Y3LuB4 (space group Cm) / WC (remark: doubtful: it includes the strain energy of another functional's geometry) / energy of mixing ΔE_mix (reference states: YB and LuB, both in space group Cmcm): 3.910 meV per atom
Au2In3 (space group P-3m1) / optB88-vdW / calculated energy gap: 0.0 eV
tetragonal perovskite PTO, Te replacing Ti (Te_Ti), sublattice concentration 1/8 / DFT-HSE06 / length of lattice vector a: 3.861 Å / cell parameter along the c axis: 4.706 Å / average bond length at the dopant site (5 nearest neighbors): 2.063 Å / relative change in mean atomic volume: 3.362 %
Ni8GeSi2 (space group Immm) / DFT-r2SCAN / n(Si 3p) per atom summed over filled states: 3.2 / occupied Si 3p band centre relative to E_F: -4.82 eV
NiAg2Cu5 (space group R3m) / DFT-PBEsol / ΔE_f: 0.1 eV per atom
Ti5Ge3 on AlGaAs2(001) / r2SCAN with HSE06 band edges (remark: this method failed a lab check: a barrier's change between two contacts on one III–V crystal; this method failed a lab check: a barrier's change between two nitrides or other such compounds on Si or Ge) / n-type barrier height: 0.809 eV / p-type barrier height: 0.930 eV
NdMnGeH (space group P4/nmm) / DFT-r2SCAN / neodymium 5d density of states at the Fermi energy per eV per neodymium atom: 0.032 / manganese 3d density of states at the Fermi energy per eV per manganese atom: 0.054 / germanium 4s density of states at the Fermi energy per eV per germanium atom: 0.001 / germanium 4p density of states at the Fermi energy per eV per germanium atom: 0.011 / hydrogen 1s density of states at the Fermi energy per eV per hydrogen atom: 0.002
hcp ruthenium metal (space group P63/mmc), -3% strain applied along the [11-20] axis / DFT-HSE06 / lowest ω_opt(Γ) (< 0 if imaginary): 206.9 cm-1